DFT results

1. Sr3Ag2Ga9 in Immm: r2SCAN volume 21 Å³/atom
2. Al₂CaTe₄ in I422, No. 97: HSE06 volume 32 Å³/atom